## V<sub>2</sub>W<sub>2</sub>BC<sub>3</sub> (No. 8)
RPA@r2SCAN results
remark: doubtful: the cell and its end members may not have kept one structure
ΔH<sub>mix</sub> relative to VWB<sub>2</sub> (Amm2) and VWC<sub>2</sub> (Amm2): 357.8 meV atom⁻¹